Simulation summary

| Formula | Space group | Functional | Electronic permittivity by independent particles on HSE06's bands | Absorption coefficient at 248 nm on HSE06's bands [per μm] |
|---|---|---|---|---|
| tin nitride (SnN₂) | Pa3̄, no. 205 | HSE06 with independent particles | 6.14 | 24.99 |